DFT results

Mn2TaS6 (C2/m); r²SCAN+rVV10; DOS at the Fermi level (SOC included): 0.19 per eV per atom; cohesive energy including spin-orbit coupling: 4.59 eV atom⁻¹